Task: estimate the PBEsol+DMFT at 600 K with a fixed double counting, paramagnetic result for Ti5Co2Pd13 [P4/m, no. 83] (double counting: fixed, bands: pbesol, kelvin: 600).
Answer: paramagnet's gap by DMFT 0.0 eV, mass enhancement by DMFT 1.56, electronic heat capacity coefficient γ by DMFT, per formula unit 32.5 mJ/(mol K²), paramagnet's largest lasting local moment along one axis by DMFT 0.48 μB and largest instantaneous local moment along one axis by DMFT 1.61 μB

Q: What does r²SCAN+DMFT at 600 K with a fixed double counting, paramagnetic give for Nb4VTe4 [P2/m, no. 10] (double counting: fixed, bands: r2scan, kelvin: 600)?
A: The paramagnet's gap by DMFT is 0.0 eV, the paramagnet's largest lasting local moment along one axis by DMFT is 1.09 μB and the largest instantaneous local moment along one axis by DMFT is 2.06 μB.

Task: estimate the PBEsol+DMFT at 600 K with a fixed double counting, paramagnetic result for LiFe2Pd3Al6 [P-3m1, no. 164] (double counting: fixed, bands: pbesol, kelvin: 600).
Answer: paramagnet's gap by DMFT 0.0 eV, mass enhancement by DMFT 2.14, electronic heat capacity coefficient γ by DMFT, per formula unit 28.6 mJ/(mol K²), paramagnet's largest lasting local moment along one axis by DMFT 0.78 μB and largest instantaneous local moment along one axis by DMFT 1.81 μB

Task: estimate the PBEsol+DMFT at 600 K with a fixed double counting, paramagnetic result for V3FeCoPd2Zn [P4mm] (double counting: fixed, bands: pbesol, kelvin: 600).
Answer: paramagnet's gap by DMFT 0.0 eV, mass enhancement by DMFT 1.79, electronic heat capacity coefficient γ by DMFT, per formula unit 42.7 mJ/(mol K²), paramagnet's largest lasting local moment along one axis by DMFT 0.75 μB and largest instantaneous local moment along one axis by DMFT 2.09 μB

Task: estimate the PBEsol+DMFT at 600 K with a fixed double counting, paramagnetic result for MgNi2Pd9Te2 [P4mm].
Answer: paramagnet's gap by DMFT 0.0 eV, largest instantaneous local moment along one axis by DMFT 1.08 μB and paramagnet's largest lasting local moment along one axis by DMFT 0.77 μB

Task: estimate the PBEsol+DMFT at 600 K with a fixed double counting, paramagnetic result for ThFe2B2 [I4/mmm] (double counting: fixed, bands: pbesol, kelvin: 600).
Answer: paramagnet's gap by DMFT 0.0 eV, mass enhancement by DMFT 1.67, electronic heat capacity coefficient γ by DMFT, per formula unit 25.0 mJ/(mol K²), paramagnet's largest lasting local moment along one axis by DMFT 0.60 μB and largest instantaneous local moment along one axis by DMFT 1.84 μB

When Cu2MnAl (Fm-3m) is measured, the band gap is 0 eV (Heusler, metallic, no gap).
Q: What does r²SCAN+DMFT at 600 K with a fixed double counting, paramagnetic give for L21 Cu2MnAl?
A: The paramagnet's gap by DMFT is 0.0 eV, the largest instantaneous local moment along one axis by DMFT is 3.41 μB and the paramagnet's largest lasting local moment along one axis by DMFT is 3.20 μB.

Task: estimate the r²SCAN+DMFT at 600 K with J = 0.9 eV, paramagnetic result for WTc2O7 [I-4m2, no. 119] (j: 0.9, double counting: following, bands: r2scan, kelvin: 600).
Answer: paramagnet's gap by DMFT 0.0 eV, paramagnet's largest lasting local moment along one axis by DMFT 0.85 μB and largest instantaneous local moment along one axis by DMFT 2.01 μB

Task: estimate the r²SCAN+DMFT at 600 K with a fixed double counting, paramagnetic result for ScNbSi [P4/nmm].
Answer: paramagnet's gap by DMFT 0.0 eV, mass enhancement by DMFT 1.03, electronic heat capacity coefficient γ by DMFT, per formula unit 8.5 mJ/(mol K²), largest instantaneous local moment along one axis by DMFT 1.71 μB and paramagnet's largest lasting local moment along one axis by DMFT 0.10 μB

Task: estimate the PBEsol+DMFT at 600 K with a fixed double counting, paramagnetic result for Ti4Mn6AlGe [P-3m1, no. 164] (double counting: fixed, bands: pbesol, kelvin: 600).
Answer: paramagnet's gap by DMFT 0.0 eV, mass enhancement by DMFT 2.00, electronic heat capacity coefficient γ by DMFT, per formula unit 55.7 mJ/(mol K²), paramagnet's largest lasting local moment along one axis by DMFT 0.98 μB and largest instantaneous local moment along one axis by DMFT 2.30 μB

Q: What does PBEsol+DMFT at 600 K with U = 3.8 eV and J = 0.53 eV, paramagnetic give for HfWN2 [Pnma] (u: 3.8, j: 0.53, double counting: following, bands: pbesol, kelvin: 600)?
A: The paramagnet's gap by DMFT is 0.0 eV, the mass enhancement by DMFT is 1.06, the electronic heat capacity coefficient γ by DMFT, per formula unit is 2.6 mJ/(mol K²), the paramagnet's largest lasting local moment along one axis by DMFT is 0.06 μB and the largest instantaneous local moment along one axis by DMFT is 1.659 μB.

Task: estimate the r²SCAN+DMFT at 600 K with a fixed double counting, paramagnetic result for ScTiCo6 [Fm-3m, no. 225] (double counting: fixed, bands: r2scan, kelvin: 600).
Answer: paramagnet's gap by DMFT 0.0 eV, paramagnet's largest lasting local moment along one axis by DMFT 0.30 μB and largest instantaneous local moment along one axis by DMFT 1.58 μB